Computed values

- cubic BaGeSr (No. 216), using the BaSrSi cell parameters: MS-PBEl theoretical band-gap energy 0.33 eV
- rhombohedral CaClSi (No. 166): r²SCAN + spin-orbit coupling hole-band spin splitting 0.00 meV, coefficient α of the SOC-induced valence-band spin splitting 0.00 eV Å, conduction-band spin splitting Δc 0.00 meV, spin-splitting coefficient αCB 0.00 eV Å